DFT results

Zr6NbRh2 in C2/m | r²SCAN | free-carrier plasma energy without interband screening 2.93 eV | minimum principal-axis bare plasma energy ħω_p,min 2.70 eV | lowest plasmon frequency 17.17 eV | localized surface plasmon resonance quality factor −ε_1/ε_2 at 633 nm 0.18 | absorptance averaged over the solar spectrum in the opaque limit 37 % | daylight transmittance of a 10 nm film 20 %
TiNb5 in Cmmm | r²SCAN | free-carrier plasma energy without interband screening 6.35 eV | minimum principal-axis bare plasma energy ħω_p,min 5.89 eV | lowest plasmon frequency 10.57 eV | localized surface plasmon resonance quality factor −ε_1/ε_2 at 633 nm 0.27 | absorptance averaged over the solar spectrum in the opaque limit 31 % | daylight transmittance of a 10 nm film 25 %
Rh2FeSi in I4/mmm | r²SCAN | free-carrier plasma energy without interband screening 5.39 eV | minimum principal-axis bare plasma energy ħω_p,min 4.47 eV | lowest plasmon frequency 17.79 eV | absorptance averaged over the solar spectrum in the opaque limit 45 % | daylight transmittance of a 10 nm film 19 % | width of the photon-energy range with hyperbolic dispersion 0.00 eV
Nb5Si4 in P63/mcm | r²SCAN | free-carrier plasma energy without interband screening 3.33 eV | minimum principal-axis bare plasma energy ħω_p,min 3.00 eV | lowest plasmon frequency 20.17 eV | localized surface plasmon resonance quality factor −ε_1/ε_2 at 633 nm 0.09 | absorptance averaged over the solar spectrum in the opaque limit 40 % | daylight transmittance of a 10 nm film 24 %
Mg6AgIn2 in C2/m | r²SCAN | free-carrier plasma energy without interband screening 6.83 eV | minimum principal-axis bare plasma energy ħω_p,min 6.46 eV | lowest plasmon frequency 11.03 eV | localized surface plasmon resonance quality factor −ε_1/ε_2 at 633 nm 1.7 | absorptance averaged over the solar spectrum in the opaque limit 15 % | daylight transmittance of a 10 nm film 18 %
AgZn2Al in Pmm2 | r²SCAN | free-carrier plasma energy without interband screening 7.26 eV | minimum principal-axis bare plasma energy ħω_p,min 6.71 eV | lowest plasmon frequency 12.07 eV | localized surface plasmon resonance quality factor −ε_1/ε_2 at 633 nm 0.81 | absorptance averaged over the solar spectrum in the opaque limit 21 % | daylight transmittance of a 10 nm film 11 %
Zr2Mo2C3 in C2/m | r²SCAN | free-carrier plasma energy without interband screening 4.01 eV | minimum principal-axis bare plasma energy ħω_p,min 3.61 eV | lowest plasmon frequency 21.35 eV | absorptance averaged over the solar spectrum in the opaque limit 47 % | daylight transmittance of a 10 nm film 22 % | width of the photon-energy range with hyperbolic dispersion 0.00 eV
La6As2PTe3 in C2/m | r2SCAN+rVV10 | free-carrier plasma energy without interband screening 3.09 eV | minimum principal-axis bare plasma energy ħω_p,min 2.64 eV | lowest plasmon frequency 1.41 eV | photon-energy span of the clear window above the plasmon 0.43 eV | absorptance averaged over the solar spectrum in the opaque limit 64 % | daylight transmittance of a 10 nm film 62 %
Mg5Pd6As in Cmmm | r²SCAN | free-carrier plasma energy without interband screening 4.92 eV | minimum principal-axis bare plasma energy ħω_p,min 4.59 eV | lowest plasmon frequency 15.72 eV | localized surface plasmon resonance quality factor −ε_1/ε_2 at 633 nm 0.71 | absorptance averaged over the solar spectrum in the opaque limit 33 % | daylight transmittance of a 10 nm film 37 %
Sr2Ag4Ga3Al in P-4m2 | r²SCAN | free-carrier plasma energy without interband screening 5.17 eV | minimum principal-axis bare plasma energy ħω_p,min 3.43 eV | lowest plasmon frequency 10.16 eV | localized surface plasmon resonance quality factor −ε_1/ε_2 at 633 nm 1.2 | absorptance averaged over the solar spectrum in the opaque limit 27 % | daylight transmittance of a 10 nm film 35 %
BaSrCaAu2 in C2/m | r²SCAN | free-carrier plasma energy without interband screening 2.35 eV | minimum principal-axis bare plasma energy ħω_p,min 2.13 eV | lowest plasmon frequency 3.00 eV | photon-energy span of the clear window above the plasmon 0.00 eV | localized surface plasmon resonance quality factor −ε_1/ε_2 at 633 nm 1.1 | absorptance averaged over the solar spectrum in the opaque limit 36 %
TaRhGa in P-62m | r²SCAN | free-carrier plasma energy without interband screening 3.08 eV | minimum principal-axis bare plasma energy ħω_p,min 2.17 eV | lowest plasmon frequency 15.13 eV | absorptance averaged over the solar spectrum in the opaque limit 45 % | daylight transmittance of a 10 nm film 15 % | width of the photon-energy range with hyperbolic dispersion 0.05 eV